DFT results

[r²SCAN] LaSc7 [No. 225]: net spin moment = 0.0 μB/atom
[r²SCAN] Mo4GaGeC2 [No. 187] (remark: metallic, and in good metals electrons carry most of the heat): Wiedemann–Franz estimate of κe at room temperature = 19 W/m-K, Pugh's ductility index (B/G) = 2.19, longitudinal wave velocity = 6.34 km s⁻¹, vt = 3.38 km s⁻¹, average sound velocity = 3.77 km s⁻¹, Debye temperature TD = 474 K, minimum lattice thermal conductivity = 1.3 W/m-K